First-principles data

1. BrN3Na2 (P4/mbm): optB88-vdW mean electron mass 0.58 electron masses
2. Ba2SrSb2 (P-3m1): HSE12s calculated band gap 0.58 eV
3. Ca2MgPd2 (Immm): GGA-PBEsol volume 22.0 Å³ per atom
4. FeNb3Se10 (Pm): r²SCAN+rVV10 states at the Fermi level per eV per atom of its element (Fe 3d) 0.56, states at the Fermi level per eV per atom of its element (Nb 4d) 0.47, states at the Fermi level per eV per atom of its element (Se 4p) 0.19
5. W2Si (Fddd): r²SCAN elastic constant (C44) 152 GPa, elastic constant (C55) 157 GPa, elastic constant (C66) 147 GPa
6. O7W2Y2 (C2/m): r²SCAN+U bulk over shear modulus 2.03, longitudinal sound speed 6.35 km/s, transverse sound speed 3.46 km/s, mean sound speed 3.86 km/s, Debye temperature 496 K, minimum lattice thermal conductivity 1.4 W/(m K)
7. BaF10Ti2 (C2/c): r²SCAN isochoric specific heat at 298 K 0.625 J/(g K)
8. Rb3Sr2UO6 (C2/m), at 300 K: r²SCAN+U frequency below which heat is carried in 100 nm grains (50%) 71 cm-1, frequency below which heat is carried in 100 nm grains (90%) 383 cm-1
9. B2BaMoO6 (P-1): r²SCAN+U bulk over shear modulus 2.81, longitudinal sound speed 5.75 km/s, transverse sound speed 2.82 km/s, mean sound speed 3.17 km/s, Debye temperature 405 K, minimum lattice thermal conductivity 1.2 W/(m K)
10. HgO4W (I41/a): LDA hole mass (harmonic mean over directions) 2.278 m_e
11. SrMgCu (C2/m): r²SCAN mean Bader basin volume (Sr) 23.4 Å³, mean Bader basin volume (Mg) 25.3 Å³, mean Bader basin volume (Cu) 32.7 Å³
12. CuInSb (P21/m): GGA-PBEsol density 7.751 g/cm³, mean distance to the nearest neighbour 2.665 Å, lattice constant a 5.006 Å, lattice constant b 4.029 Å, lattice constant c 6.378 Å, β of the conventional cell 91.46 °
13. C2CaMnO6(0001) surface (R-3), top layer a half layer of Mn, then CO3: r²SCAN+U calculated gap at face 3.13 eV
14. NS3Te3Y8 (R-3m): r²SCAN+rVV10 states at Fermi level with spin-orbit coupling 0.36 per eV per atom
15. NaSrPS4 (P21/m): r²SCAN+rVV10 energy above hull 11 meV/atom, cohesive energy 3.99 eV/atom, density 2.66 g/cm³
16. Au2NaRb3Sb2 (Pm): r²SCAN+rVV10 electrons per atom (filled shells, Sb 5p) 4.3, band centre from the valence band top (filled shells, Sb 5p) -1.36 eV